Calculated properties

hydrogen telluride (H2Te) (space group P2₁/m) by r²SCAN+rVV10 -> energy above the convex hull 62 meV atom⁻¹, cohesive energy Ec 2.33 eV atom⁻¹, density of states at the Fermi level 0.14 per eV per atom, γ_bare 0.96 mJ/(mol K²), mass density 3.73 g/cc, formation energy with SOC 0.059 eV atom⁻¹
Co₈Sn (space group I4/mmm), (101) surface, 9.7 Å film by PBEsol+DMFT -> Sommerfeld coefficient γ 218.88 mJ/(mol K²)